DFT results

antiperovskite Mn3ZnN (space group Pm-3m) was studied in r2SCAN meta-GGA, where its shear modulus equals 79 GPa and its Young's modulus equals 197 GPa.
Within HSEsol, phenanthrene (C14H10) (at 1.5 GPa) is found to have a calculated band gap of 3.4 eV.
CsLuP2Se7 (space group C2, No. 5) was studied in r²SCAN+rVV10, where its hole mass (at 22° from c) equals 1.8 m_e, its hole mass (at 8° from [101]) equals 2.1 m_e and its hole mass (along b) equals 2.3 m_e.
Ga2La3Ni7 (space group R-3m, No. 166) was studied in r2SCAN meta-GGA, where its reflectance (450 nm) equals 54 %, its reflectance (550 nm) equals 55 %, its reflectance (633 nm) equals 57 % and its reflectance (650 nm) equals 58 %.
Na2NpS6Y2 (space group C2/m, No. 12) was studied in r²SCAN+rVV10, where its volume equals 24 Å³/atom.
Within PET-OMat-S (machine-learned potential), Cd6S7Zn (space group R3m, No. 160) is found to have a bulk modulus of 55 GPa.
Within GGA-PBEsol, Zn2P (space group Fm-3m) is found to have a volume of 17 Å³/atom.
Within r2SCAN meta-GGA, Ca5Ni3 (space group I4/mcm, No. 140) is found to have a shear modulus of 16.9 GPa, a Young's modulus of 44.2 GPa, a Poisson ratio of 0.31, a density of 3.17 g/cm³, a hydrostatic bulk modulus of 38.0 GPa and a universal anisotropy index of 0.12.
Within r2SCAN meta-GGA, Ba3V2O8 (space group R-3m) is found to have a shear modulus of 35 GPa and a Young's modulus of 92 GPa.
ScNbO4(110)/cubic HfO2(110) was studied in r²SCAN+rVV10 with HSE06 band edges, where its valence offset (film less substrate) equals -0.651 eV and its conduction offset (film less substrate) equals -0.946 eV.
A statistically disordered mixed crystal of CuAlTe1.5Se0.5 (space group I-42d, No. 122) was studied in r²SCAN+rVV10, where its mean nearest neighbour distances (Cu–Te) equals 2.56 Å, its mean nearest neighbour distances (Cu–Se) equals 2.44 Å, its mean nearest neighbour distances (Al–Te) equals 2.62 Å and its mean nearest neighbour distances (Al–Se) equals 2.44 Å.
LuCoC (space group P42/mmc) was studied in r2SCAN meta-GGA, where its nearest neighbours (Co–C) equals 1.80 Å and its nearest neighbours (Lu–C) equals 2.44 Å.